1. orthorhombic lanthanum palladium germanide (La3Pd3Ge) (Imm2): r2SCAN meta-GGA energy above the convex hull 37 meV per atom, atomisation energy per atom 4.88 eV atom⁻¹, electronic density of states at the Fermi level N(E_F) 0.53 per eV per atom, γ_band 8.75 mJ/(mol K²), mass per unit volume 7.73 g/cc
2. orthorhombic La-Hf-Co compound La2HfCo (Pnma): r2SCAN meta-GGA energy above the convex hull 305 meV per atom, atomisation energy per atom 4.64 eV atom⁻¹, electronic density of states at the Fermi level N(E_F) 1.08 per eV per atom, γ_band 10.20 mJ/(mol K²), mass per unit volume 8.22 g/cc, formation energy E_f calculated with spin–orbit coupling (SOC) 0.096 eV atom⁻¹
3. tungstenite (WS2) (P63/mmc): r2SCAN+rVV10 phonon contribution to the entropy (T = 50 K) 4.5 J/(mol K), phonon contribution to the entropy (T = 100 K) 16.2 J/(mol K), phonon contribution to the entropy (T = 200 K) 43.5 J/(mol K), phonon contribution to the entropy (T = 298 K) 66.9 J/(mol K), phonon contribution to the entropy (T = 600 K) 114.3 J/(mol K), phonon contribution to the entropy (T = 1000 K) 151.5 J/(mol K); vs experiment: standard entropy 64.9 J/(mol K) (C7, 298.15 K)
4. tetragonal chromium platinum antimonide (CrPt6Sb) (P4/mmm): r2SCAN meta-GGA energy above the convex hull 59 meV per atom, atomisation energy per atom 5.26 eV atom⁻¹, electronic density of states at the Fermi level N(E_F) 0.96 per eV per atom, γ_band 18.08 mJ/(mol K²), mass per unit volume 17.73 g/cc, formation energy E_f calculated with spin–orbit coupling (SOC) -0.216 eV atom⁻¹
5. orthorhombic Ba-Zn-Sn compound Ba2Zn3Sn5 (Ibam): r2SCAN meta-GGA energy above the convex hull 28 meV per atom, atomisation energy per atom 2.91 eV atom⁻¹, electronic density of states at the Fermi level N(E_F) 0.27 per eV per atom, γ_band 6.5 mJ/(mol K²), mass per unit volume 6.50 g/cc, formation energy E_f calculated with spin–orbit coupling (SOC) -0.428 eV atom⁻¹
6. orthorhombic Sr3V2H2O5 (Immm): r2SCAN meta-GGA phonon contribution to the entropy (T = 50 K) 12 J/(mol K), phonon contribution to the entropy (T = 100 K) 55 J/(mol K), phonon contribution to the entropy (T = 200 K) 151 J/(mol K), phonon contribution to the entropy (T = 298 K) 230 J/(mol K), phonon contribution to the entropy (T = 600 K) 403 J/(mol K), phonon contribution to the entropy (T = 1000 K) 545 J/(mol K)
7. rhombohedral BiCd2SbO6 (R3): r2SCAN meta-GGA constant-volume heat capacity at 50 K 50 J/(mol K), constant-volume heat capacity at 100 K 104 J/(mol K), constant-volume heat capacity at 200 K 172 J/(mol K), constant-volume heat capacity at 298 K 205 J/(mol K), constant-volume heat capacity at 600 K 236 J/(mol K), constant-volume heat capacity at 1000 K 245 J/(mol K)
8. orthorhombic hafnium zinc carbide (Hf6ZnC4) (Cmcm): r2SCAN meta-GGA energy above the convex hull 5 meV per atom, atomisation energy per atom 7.26 eV atom⁻¹, electronic density of states at the Fermi level N(E_F) 0.29 per eV per atom, γ_band 7.4 mJ/(mol K²), mass per unit volume 12.34 g/cc, formation energy E_f calculated with spin–orbit coupling (SOC) -0.884 eV atom⁻¹